[r²SCAN] Cu2ZnSiSe4 (I-42m): largest electro-optic tensor element r_ij = 2.19 pm/V, largest EO figure of merit n³r = 53.3 pm/V, maximum n³r/ε with ε along the applied field = 4.98 pm/V
[r²SCAN] Tm3Au3Sb4 (I-43d): largest thickness-shear coupling k² = 8.2 %, highest transverse thin-film piezoelectric coefficient e_31,f = 1.21 C/m², largest piezoelectric energy harvesting (PEH) figure of merit = 5.0 GPa